First-principles data

With r²SCAN, we obtain for Fr4TcO5 (I4) a depth of the opposite-spin VBM below the overall VBM of 1.50 eV and a spin splitting between the conduction band edges of 0.26 eV.
With r2SCAN+U, we obtain for Co3CuRb2F12 (P-1, #2) a depth of the opposite-spin VBM below the overall VBM of 0.06 eV and a spin splitting between the conduction band edges of 0.34 eV.